First-principles data

Task: estimate the PBEsol result for NbWGe (space group #129).
Answer: unit-cell volume 97.41 Å³, number of atoms in the cell 6 and volume per atom 16.24 Å³

Task: estimate the AM05 result for rock-salt CeN.
Answer: volume of the conventional unit cell (Z = 4) 124.2 Å³ and volume per atom 15.53 Å³

Task: estimate the SevenNet-l3i5 (machine-learned potential) result for Ag3SiTe4 (space group #31).
Answer: cell volume (Z = 2) 501.8 Å³

Q: What does r²SCAN+U+rVV10 give for Ra8Y4CuW3O24 (space group #139)?
A: The unit-cell volume (80 atoms) is 1222 Å³.

Task: estimate the PBEsol result for Pt6ZnGa5 (space group P-62m).
Answer: unit cell volume (Z = 1) 199.1 Å³

Q: What does MS-B86bl give for In2SbSe (space group #123)?
A: The cell volume is 106.6 Å³ and the number of atoms in the cell is 4.

Task: estimate the LDA result for YNi3Zn2 (space group #191).
Answer: volume of the conventional unit cell 82.27 Å³, number of atoms in the cell 6 and volume per atom 13.71 Å³

Task: estimate the r2SCAN result for Pr2SnGe2 (space group #127).
Answer: unit-cell volume (Z = 2) 256.4 Å³

Q: What does LDA give for KNaH2 (space group #123)?
A: The unit cell volume (4 atoms) is 67.75 Å³ and the volume per atom is 16.94 Å³.

Q: What does PET-OMat-S (machine-learned potential) give for BaSrMg2In6 (space group C222)?
A: The volume of the unit cell (20 atoms) is 592.7 Å³.

Task: estimate the r2SCAN result for KAuPb (space group #194).
Answer: conventional cell volume (Z = 2) 176.0 Å³ and volume per atom 29.33 Å³

Q: What does r2SCAN give for TaReCoGe (space group #216)?
A: The unit cell volume is 229.3 Å³, the number of atoms in the cell is 16 and the volume per atom is 14.33 Å³.